CaScPt2Ga2 [P-3m1, trigonal] / DFT-r2SCAN / partial DOS of Ca 3d states at EF per eV and Ca atom: 0.30 / partial DOS of Sc 3d states at EF per eV and Sc atom: 0.67 / partial DOS of Pt 5d states at EF per eV and Pt atom: 0.26 / partial DOS of Ga 4s states at EF per eV and Ga atom: 0.035 / partial DOS of Ga 4p states at EF per eV and Ga atom: 0.74
LaSc5 [Cm, monoclinic] / DFT-r2SCAN / partial DOS of La 5d states at EF per eV and La atom: 0.85 / partial DOS of La 4f states at EF per eV and La atom: 0.14 / partial DOS of Sc 3d states at EF per eV and Sc atom: 0.90
PrTl3 [Pm-3m, cubic] / DFT-r2SCAN / partial DOS of Pr 5d states at EF per eV and Pr atom: 0.68 / partial DOS of Tl 6s states at EF per eV and Tl atom: 0.067 / partial DOS of Tl 6p states at EF per eV and Tl atom: 0.32
ordered Hf0.25Zr0.75W2 [R3m, rhombohedral] / DFT-r2SCAN / partial DOS of Hf 5d states at EF per eV and Hf atom: 0.32 / partial DOS of Zr 4d states at EF per eV and Zr atom: 0.33 / partial DOS of W 5d states at EF per eV and W atom: 0.35
BaZn3Ga2 [C2/m] / DFT-r2SCAN / partial DOS of Ba 5d states at EF per eV and Ba atom: 0.36 / partial DOS of Zn 3d states at EF per eV and Zn atom: 0.010 / partial DOS of Ga 4s states at EF per eV and Ga atom: 0.023 / partial DOS of Ga 4p states at EF per eV and Ga atom: 0.42
Pd4AuTe8 [R-3m] / r2SCAN+rVV10 / partial DOS of Pd 4d states at EF per eV and Pd atom: 0.27 / partial DOS of Au 5d states at EF per eV and Au atom: 0.15 / partial DOS of Te 5s states at EF per eV and Te atom: 0.019 / partial DOS of Te 5p states at EF per eV and Te atom: 0.56
Ti5Cr [Cmmm, orthorhombic] / DFT-r2SCAN / partial DOS of Ti 3d states at EF per eV and Ti atom: 0.70 / partial DOS of Cr 3d states at EF per eV and Cr atom: 0.23
Ti4AuZn5 [C2/m, monoclinic] / DFT-r2SCAN / partial DOS of Ti 3d states at EF per eV and Ti atom: 1.09 / partial DOS of Au 5d states at EF per eV and Au atom: 0.14 / partial DOS of Zn 3d states at EF per eV and Zn atom: 0.016
Sc3TiNi8 [R3m] / DFT-r2SCAN / partial DOS of Sc 3d states at EF per eV and Sc atom: 0.61 / partial DOS of Ti 3d states at EF per eV and Ti atom: 1.18 / partial DOS of Ni 3d states at EF per eV and Ni atom: 0.58
MgIrCuAl [F-43m, cubic] / DFT-r2SCAN / partial DOS of Ir 5d states at EF per eV and Ir atom: 0.48 / partial DOS of Cu 3d states at EF per eV and Cu atom: 0.099 / partial DOS of Al 3p states at EF per eV and Al atom: 0.38
EuAu2Ge2 [I4/mmm, tetragonal] / DFT-r2SCAN / partial DOS of Eu 5d states at EF per eV and Eu atom: 0.35 / partial DOS of Eu 4f states at EF per eV and Eu atom: 0.74 / partial DOS of Au 5d states at EF per eV and Au atom: 0.097 / partial DOS of Ge 4s states at EF per eV and Ge atom: 0.049 / partial DOS of Ge 4p states at EF per eV and Ge atom: 0.31
Ruddlesden-Popper Sr3Co2O7 / r2SCAN+U / partial DOS of Sr 4d states at EF per eV and Sr atom: 0.003 / partial DOS of Co 3d states at EF per eV and Co atom: 0.087 / partial DOS of O 2p states at EF per eV and O atom: 0.099
La2Zn3Ga [Fmmm, orthorhombic] / DFT-r2SCAN / partial DOS of La 5d states at EF per eV and La atom: 1.25 / partial DOS of La 4f states at EF per eV and La atom: 0.086 / partial DOS of Zn 3d states at EF per eV and Zn atom: 0.013 / partial DOS of Ga 4s states at EF per eV and Ga atom: 0.009 / partial DOS of Ga 4p states at EF per eV and Ga atom: 0.43
YZrS [P4/nmm, tetragonal] / DFT-r2SCAN / partial DOS of Y 4d states at EF per eV and Y atom: 0.42 / partial DOS of Zr 4d states at EF per eV and Zr atom: 0.72 / partial DOS of S 3p states at EF per eV and S atom: 0.037
VMnGa2 [P4/mmm, tetragonal] / DFT-r2SCAN / partial DOS of V 3d states at EF per eV and V atom: 1.15 / partial DOS of Mn 3d states at EF per eV and Mn atom: 0.42 / partial DOS of Ga 4s states at EF per eV and Ga atom: 0.017 / partial DOS of Ga 4p states at EF per eV and Ga atom: 0.14
Y3GaS2 [Immm] / DFT-r2SCAN / partial DOS of Y 4d states at EF per eV and Y atom: 0.25 / partial DOS of Ga 4s states at EF per eV and Ga atom: 0.002 / partial DOS of Ga 4p states at EF per eV and Ga atom: 0.21 / partial DOS of S 3p states at EF per eV and S atom: 0.031
Ni3AuAl2 [P4/mmm, tetragonal] / DFT-r2SCAN / partial DOS of Ni 3d states at EF per eV and Ni atom: 0.59 / partial DOS of Au 5d states at EF per eV and Au atom: 0.11 / partial DOS of Al 3p states at EF per eV and Al atom: 0.27
La3Pd2Sn4 [C2/m] / DFT-r2SCAN / partial DOS of La 5d states at EF per eV and La atom: 0.73 / partial DOS of La 4f states at EF per eV and La atom: 0.063 / partial DOS of Pd 4d states at EF per eV and Pd atom: 0.25 / partial DOS of Sn 5s states at EF per eV and Sn atom: 0.019 / partial DOS of Sn 5p states at EF per eV and Sn atom: 0.31
Ca2Cu3Al5 [Ibam, orthorhombic] / DFT-r2SCAN / partial DOS of Ca 3d states at EF per eV and Ca atom: 0.38 / partial DOS of Cu 3d states at EF per eV and Cu atom: 0.086 / partial DOS of Al 3p states at EF per eV and Al atom: 0.41
YAu4Bi [P6/mmm] / DFT-r2SCAN / partial DOS of Y 4d states at EF per eV and Y atom: 0.61 / partial DOS of Au 5d states at EF per eV and Au atom: 0.078 / partial DOS of Bi 6s states at EF per eV and Bi atom: 0.029 / partial DOS of Bi 6p states at EF per eV and Bi atom: 0.50
Ag2Au2Zn3 [C2/m, monoclinic] / DFT-r2SCAN / partial DOS of Ag 4d states at EF per eV and Ag atom: 0.041 / partial DOS of Au 5d states at EF per eV and Au atom: 0.059 / partial DOS of Zn 3d states at EF per eV and Zn atom: 0.005
Sr2ScTeO6 [R-3] / DFT-r2SCAN / partial DOS of Sr 4d states at EF per eV and Sr atom: 0.012 / partial DOS of Sc 3d states at EF per eV and Sc atom: 0.27 / partial DOS of Te 5s states at EF per eV and Te atom: 0.88 / partial DOS of Te 5p states at EF per eV and Te atom: 0.012 / partial DOS of O 2p states at EF per eV and O atom: 0.26
Ca8Ga2Ge [C2/m] / DFT-r2SCAN / partial DOS of Ca 3d states at EF per eV and Ca atom: 0.34 / partial DOS of Ga 4s states at EF per eV and Ga atom: 0.018 / partial DOS of Ga 4p states at EF per eV and Ga atom: 0.18 / partial DOS of Ge 4s states at EF per eV and Ge atom: 0.017 / partial DOS of Ge 4p states at EF per eV and Ge atom: 0.15
VCo3Ni12 [P4/mmm, tetragonal] / DFT-r2SCAN / partial DOS of V 3d states at EF per eV and V atom: 0.84 / partial DOS of Co 3d states at EF per eV and Co atom: 1.46 / partial DOS of Ni 3d states at EF per eV and Ni atom: 1.00